Calculated properties

half-Heusler ZnLiAs (F-43m, #216) by HSE06, on the structure from r2SCAN, of the electrons alone, at long wavelengths => HSE06 birefringence 0.000, n (HSE06) 3.419